DFT results

HSE06 run on GaNi2Al (space group Fm-3m) finished: mean density of states in a window of roughly ±0.2 eV centred on E_F = 0.296 states/eV per atom, average v_F = 10.29 10⁵ m/s
r²SCAN+U+rVV10 run on potassium titanium tin chloride KTiSn2Cl8 (space group P2/m, no. 10) finished: energy above the convex hull = 71 meV per atom, density ρ = 2.96 g/cc, ΔH_f (incl. SOC) = -1.519 eV atom⁻¹
r2SCAN run on HfTaB4 (space group Immm) finished: average volume per atom = 9.5 Å^3/atom
r²SCAN+U run on FeSe4O10 (space group Pnc2) finished: shortest Se–O distance = 1.66 Å, shortest Fe–O distance = 1.98 Å
HSE06 + SOC run on Ag2TeSe2S (space group Cc, no. 9) finished: S (undoped, τ ∝ 1/DOS, 600 K) = -306 μV K⁻¹, S (undoped, τ ∝ 1/DOS, 900 K) = -120 μV K⁻¹
r²SCAN+rVV10 run on niobium telluride Nb3Te2 (space group I4/mmm, no. 139), +2% biaxial strain in the (001) plane, other dimensions held finished: computed VBM–CBM gap = 0.00 eV
r2SCAN run on potassium lithium copper fluoride K3LiCu2F9 (space group P-3m1, no. 164) finished: energy above the convex hull = 14 meV per atom, cohesion energy = 3.87 eV atom⁻¹, density ρ = 3.76 g/cc
r2SCAN run on ZnHfRuO6 (space group P21/c) finished: E_form = -1.93 eV atom⁻¹